Calculated properties

Q: What does r2SCAN+rVV10 give for ScGaSb2 (space group Pnma)?
A: The total spin moment is 0.00 μB per formula unit.

Task: estimate the r2SCAN meta-GGA result for Li2FeOF3 (space group P41).
Answer: total spin moment 0.00 μB per formula unit

Q: What does r2SCAN meta-GGA give for orthorhombic YIrGe (space group Pnma)?
A: The total spin moment is 0.00 μB per formula unit.

Q: What does r2SCAN+U give for rhombohedral Li2BiPuO6 (space group R-3)?
A: The total spin moment is 0.00 μB per formula unit.